First-principles data

Within PBE+D3(BJ)-ATM, In2GaAlS6 (space group #187) is found to have a volume of the conventional unit cell of 208.5 Å³ and a number of formula units Z of 1.
Within GGA-PBEsol, bcc In is found to have a volume of the unit cell of 51.57 Å³ and a number of atoms in the cell of 2.
HgInAsTe (space group R3m) was studied in r2SCAN+rVV10, where its conventional cell volume (hexagonal axes, 12 atoms) equals 374.9 Å³ and its volume per atom equals 31.24 Å³.
Within r²SCAN, YCuS2 (space group #156) is found to have a unit cell volume (Z = 1) of 80.98 Å³.
Within EAM (force field), B19 TiAu martensite is found to have a unit cell volume (Z = 2) of 71.68 Å³.
Within r²SCAN, Cd2SeS (space group Pmc21) is found to have a cell volume V of 216.6 Å³, a number of formula units Z of 2 and a volume per atom of 27.08 Å³.
Within GGA-PBEsol, Pd2CoNi (space group #12) is found to have a unit cell volume (Z = 2) of 101.9 Å³ and a volume per atom of 12.73 Å³.
Within GGA-PBEsol, Sn2Cd3SeTe4 (space group #107) is found to have a volume of the conventional unit cell of 553.7 Å³ and a number of formula units Z of 2.